With r²SCAN+rVV10, we obtain for amorphous Sb29Ge20Te44Se7 (remark: a learned potential made the glass) a mass per unit volume of 5.73 g/cm³.